{"compound": "ilmenite-type ZnTiO₃", "space_group": "R3̄", "system": "+2.4% isotropic strain within the (0001) plane", "method": "DFT-PBEsol", "lowest optical phonon at the zone centre (negative if imaginary) [cm⁻¹]": 126.4, "mean electronic relative permittivity": 5.987, "long-wavelength refractive index (mean over directions)": 2.447, "birefringence (extraordinary less ordinary index)": -0.288}
{"compound": "Sc3BiPO", "space_group": "P21/m", "method": "DFT (r2SCAN)", "permittivity at 633 nm (ε1)": 11, "permittivity at 633 nm (ε2)": 9.6}
{"compound": "ThMn₂GaSi", "space_group": "I4mm", "method": "DFT (r2SCAN)", "largest atomic moment [μB]": 3.56, "magnetisation [T]": 0.00, "size of the spin polarisation at Fermi level [%]": 0.00, "lead of parallel spins over the best other order [meV per magnetic atom]": -85.7}
{"compound": "SrRh₄As₁₂", "space_group": "Im3̄", "method": "DFT (r2SCAN)", "phonon-limited resistivity at 300 K [μΩ cm]": 150.0}
{"compound": "Ni₉Ga₂Sb", "space_group": "P4/mmm", "system": "121Sb nuclear gamma resonance (NGR) spectrum", "method": "DFT (r2SCAN)", "isomer shift against InSb (Sb) [mm/s]": 2.73, "quadrupole coupling (Sb) [mm/s]": -2.12, "field gradient Vzz (Sb) [×10²¹ V/m²]": 4.84, "field gradient's asymmetry (Sb)": 0.00}
{"compound": "HfZr₃WC₅", "space_group": "R3m", "system": "Ta substitutional on Hf, sublattice concentration 1/4", "method": "DFT (LDA)", "remark": "doubtful: the cells may differ in a second way, such as a distortion that only some of them made, so their differences needn't come from the stated change", "density of states within about 0.4 eV of the Fermi level [states/eV per atom]": 0.220}
{"compound": "CaPbI₄", "space_group": "C2/m", "method": "r2SCAN+rVV10", "mean Bader charge (Ca) [e]": 1.52, "mean Bader charge (Pb) [e]": 1.00, "mean Bader charge (I) [e]": -0.63}
{"compound": "LiNpBr5", "space_group": "C2/c", "method": "r2SCAN+rVV10", "volume [Å³/atom]": 33.7}